Simulation summary

NbMoS4 (space group Pm) by r²SCAN+rVV10 => unit-cell volume (Z = 1) 112.1 Å³
AuZn (space group Pnma) by DFT-PBEsol => volume of the conventional unit cell (8 atoms) 129.6 Å³